DFT results

SevenNet-0 (machine-learned potential) gives MgZn2O3 [P3m1] a unit-cell volume of 74.23 Å³, a number of atoms in the cell of 6 and a volume per atom of 12.37 Å³.